Simulation summary

Ge in place of Ga at the interface of Pt(110) on β-Ga2O3(100), 1.89×10¹⁴ per cm² / r2SCAN meta-GGA (remark: a lone dopant may differ; an idealized interface; this method failed its lab check on Si and Ge) / E_bulk − E_interface for a substitutional dopant on the Ga site of β-Ga2O3, with E_interface taken at the main interface site 1.11 eV / E_rel vs. main interface site, impurity substituting for gallium in the sixth monolayer of β-Ga2O3 1.06 eV / substitutional site energy on the Ga site in the fourth atomic layer of β-Ga2O3, relative to the main interface site 0.54 eV / relative energy of a dopant substituting for Ga in the 2nd atomic layer of beta-Ga2O3 (main interface site = 0) 0.28 eV / defect energy difference from the main interface site, Ga-substitutional in layer 1 of β-phase Ga2O3 0.00 eV
boron replacing germanium or silicon at the interface of Si0.5Ge0.5 grown on (001)-oriented germanium, 1.55×10¹⁴/cm² / HSE06 hybrid DFT (remark: the alloy is an ordered stand-in) / energy with respect to the main interfacial site when replacing Ge in the germanium interior -0.03 eV / energy for Ge-site substitution in the third atomic layer of Ge with respect to the main interfacial site 0.00 eV / relative energy when substituting for Ge in the first Ge atomic layer (main interface site = 0) 0.00 eV / dopant energy on the Si sublattice deep inside Si0.5Ge0.5, relative to the primary interface site 0.13 eV
In-doped TiSi(111)/Si(001) interface (In on Si site), 1.12×10¹⁴/cm² / r2SCAN meta-GGA (remark: a nearly equal site gives another shift; an idealized interface; this method failed its lab check) / energy with respect to the main interfacial site when replacing Si in the silicon interior 1.16 eV / substitutional impurity energy in the seventh atomic plane of silicon, referenced to the principal interface site 1.02 eV / energy for Si-site substitution in the third atomic layer of Si with respect to the main interfacial site 0.62 eV / dopant energy on the Si lattice site in the second Si atomic layer from the interface, relative to the primary interface site 0.00 eV / relative energy when substituting for Si in the first Si atomic layer (main interface site = 0) 0.00 eV / dopant energy on the Si sublattice deep inside TiSi, relative to the primary interface site 1.92 eV